monoclinic K2I3Br (#12) / DFT-r2SCAN / volume of the unit cell 577.8 Å³ / number of formula units Z 2 / volume per atom 48.15 Å³
orthorhombic Y2Co4AlGa3 (#38) / DFT-PBEsol / cell volume 312.2 Å³ / number of formula units Z 2
monoclinic Sc4CoSb (#15) / PET-OMat-S+D3(BJ) (machine-learned potential) / cell volume V 497.7 Å³ / number of formula units Z 4 / volume per atom 20.74 Å³
rhombohedral sodium yttrium sulfide (#166) / DFT-r2SCAN / volume of the unit cell (hexagonal axes, 12 atoms) 270.8 Å³
cubic gold (#225) / r2SCAN+rVV10 / unit cell volume (4 atoms) 68.92 Å³
cubic MgNd4Co (#216) / DFT-PBE / volume of the unit cell 2734 Å³ / number of formula units Z 16 / volume per atom 28.48 Å³
CeYCo6B4 (P6/mmm) / DFT-r2SCAN / unit-cell volume (Z = 1) 129.8 Å³ / volume per atom 10.82 Å³
triclinic CsAlAs2Se4S (#1) / DFT-r2SCAN / unit-cell volume (Z = 1) 278.5 Å³